Ba<sub>3</sub>S<sub>7</sub>Zr<sub>2</sub> in #139 / r²SCAN+rVV10 / volume of the conventional unit cell 638.6 Å³ / number of atoms in the cell 24
BrCaSi in #164 / GGA-PBE / unit-cell volume (Z = 2) 171.2 Å³
Co6Al5Ga3 in Pm / SevenNet-l3i5 (machine-learned potential) / volume of the unit cell (14 atoms) 185.4 Å³ / volume per atom 13.24 Å³
AlMoNb<sub>2</sub> in #225 / SevenNet-l3i5 (machine-learned potential) / volume of the unit cell (16 atoms) 268.8 Å³